Computed values

Crystal  Symmetry  Theory  Result
HgIn2TeSe3  Cm  HSE12  conventional cell volume (14 atoms) 434.9 Å³
chalcopyrite copper gallium disulfide  -  PET-MAD-S 1.6 (machine-learned potential)  volume of the conventional unit cell 298.3 Å³; number of formula units Z 4; volume per atom 18.64 Å³
Hf2BeB3 (hafnium beryllium boride)  Fmmm  r²SCAN  unit-cell volume (Z = 8) 504.5 Å³
Hf3ZrBi2As2 (hafnium zirconium bismuth arsenide)  P3m1  r²SCAN  volume of the conventional unit cell 180.7 Å³; number of formula units Z 1; volume per atom 22.59 Å³
BaPO3  R3m  HSE06  cell volume V (hexagonal axes, 30 atoms) 766.8 Å³; volume per atom 25.56 Å³
Lu2Zr2Ag intermetallic  I4/mmm  PBEsol  cell volume 227.7 Å³; number of formula units Z 2; volume per atom 22.77 Å³
SnGeSi4N8  Pm  GFN1-xTB (tight binding)  cell volume 166.1 Å³; number of formula units Z 1; volume per atom 11.86 Å³
M'-gadolinium tantalate  -  r2SCAN+rVV10  volume of the unit cell 149.9 Å³; number of atoms in the cell 12